First-principles data

HfTa5Ag2 [P-4m2] by hybrid DFT (HSE06) (remark: doubtful: it includes the strain energy of another functional's geometry) => energy of mixing from Ta3Ag and Hf3Ag in the Pm-3n structure -8.483 meV/atom